Calculated properties

monoclinic Sr2In3PaSe6 (C2/m, #12) / r2SCAN+rVV10 / Sr-site Vzz: 1.88 ×10²¹ V/m² / (Vxx − Vyy)/Vzz at the Sr site: 0.67 / absolute value of the nuclear quadrupole coupling constant of strontium: 13.9 MHz / highest NQR transition frequency for Sr: 2.23 MHz / Pa-site Vzz: 8.45 ×10²¹ V/m² / (Vxx − Vyy)/Vzz at the Pa site: 0.67
monoclinic RbCdInI4 (P2_1/m, #11) / r2SCAN+rVV10 / Rb-site Vzz: -1.99 ×10²¹ V/m² / (Vxx − Vyy)/Vzz at the Rb site: 0.57 / absolute value of the nuclear quadrupole coupling constant of rubidium: 6.42 MHz / highest NQR transition frequency for Rb: 3.38 MHz / Cd-site Vzz: 3.57 ×10²¹ V/m² / (Vxx − Vyy)/Vzz at the Cd site: 0.58
Y2CoIrGa (Imm2) / DFT (r2SCAN) / Ga-site Vzz: 8.52 ×10²¹ V/m² / (Vxx − Vyy)/Vzz at the Ga site: 0.93 / absolute value of the nuclear quadrupole coupling constant of gallium: 35.2 MHz / highest NQR transition frequency for Ga: 20.0 MHz
Hf2FePtBi2 (I-42d) / DFT (r2SCAN) / Bi-site Vzz: -23.8 ×10²¹ V/m² / (Vxx − Vyy)/Vzz at the Bi site: 0.73 / absolute value of the nuclear quadrupole coupling constant of bismuth: 243 MHz / highest NQR transition frequency for Bi: 38.7 MHz
triclinic MgTaF6 (P-1, #2) / DFT (r2SCAN) / Mg-site Vzz: -0.128 ×10²¹ V/m² / (Vxx − Vyy)/Vzz at the Mg site: 0.97 / absolute value of the nuclear quadrupole coupling constant of magnesium: 0.617 MHz / highest NQR transition frequency for Mg: 0.164 MHz / Ta-site Vzz: -13.9 ×10²¹ V/m² / (Vxx − Vyy)/Vzz at the Ta site: 0.22
hexagonal RhZn2Ge (P6_3/mmc, #194) / DFT (r2SCAN) / Rh-site Vzz: -2.79 ×10²¹ V/m² / (Vxx − Vyy)/Vzz at the Rh site: 0.00 / Zn-site Vzz: -2.35 ×10²¹ V/m² / (Vxx − Vyy)/Vzz at the Zn site: 0.00 / absolute value of the nuclear quadrupole coupling constant of zinc: 6.93 MHz / highest NQR transition frequency for Zn: 2.08 MHz
cubic Rb6SrCl8 (Fm-3m, #225) / r2SCAN+rVV10 / Rb-site Vzz: 1.98 ×10²¹ V/m² / (Vxx − Vyy)/Vzz at the Rb site: 0.70 / absolute value of the nuclear quadrupole coupling constant of rubidium: 6.40 MHz / highest NQR transition frequency for Rb: 3.45 MHz / Sr-site Vzz: 0.00 ×10²¹ V/m²
monoclinic Ti4Rh3Pd2 (C2/m, #12) / DFT (r2SCAN) / Pd-site Vzz: 7.96 ×10²¹ V/m² / (Vxx − Vyy)/Vzz at the Pd site: 0.49 / absolute value of the nuclear quadrupole coupling constant of palladium: 127 MHz / highest NQR transition frequency for Pd: 36.6 MHz